vdW-DF2 predicts that Pd8Al7Ga [I4/mmm] (close pair) (remark: doubtful: it includes the strain energy of another functional's geometry) has a pair interaction energy (negative = attractive) of -0.022 eV.